O5 Ti1 W1 (Amm2); GGA-PBE; cell volume: 186.1 Å³; number of atoms in the cell: 14
Ni5 V1 (Cmmm); N12; conventional cell volume (12 atoms): 127.9 Å³
Cd2AuZn3 (R-3m); r²SCAN; unit-cell volume (hexagonal axes, Z = 3): 308.2 Å³
Ag1 Bi1 Hf3 Os2 (I4/mmm); r²SCAN; volume of the conventional unit cell: 566.7 Å³; number of atoms in the cell: 28; volume per atom: 20.24 Å³
Ba1 Cd1 O2 (Pnma); r2SCANh; unit cell volume (16 atoms): 269.0 Å³
Al1 Co2 W1 (Fm-3m); r²SCAN; unit cell volume (16 atoms): 201.4 Å³
β-MnO2 (P4_2/mnm); GGA-PBEsol; cell volume V: 54.04 Å³; number of formula units Z: 2
C1 La4 S2 (Cmmm); GGA-PBEsol; unit cell volume (Z = 2): 374.6 Å³
Al4 Cu2 Ni1 Rh1 (Imma); r²SCAN; unit cell volume (Z = 4): 406.6 Å³
Sr2ZrPbO6 (Amm2); GGA-PBEsol; cell volume V (20 atoms): 293.9 Å³
Cd3Hg2Te5 (I-4m2); HSE; unit-cell volume: 706.8 Å³; number of atoms in the cell: 20
NiPt3 (P4/nmm); PET-OMat-S (machine-learned potential); unit cell volume (Z = 2): 115.5 Å³; volume per atom: 14.44 Å³
Ba2 Pt1 Sn1 (Cmcm); r²SCAN; cell volume V (16 atoms): 541.9 Å³
Co1 Fe6 Mn3 Ni6 (I4mm); MEAM (force field); unit-cell volume: 370.5 Å³; number of atoms in the cell: 32
β-GaS; r2SCAN+rVV10; unit cell volume: 172.2 Å³; number of atoms in the cell: 8
C14H14O3 (P-1); r2SCAN+rVV10; cell volume: 524.5 Å³; number of formula units Z: 2; volume per atom: 8.460 Å³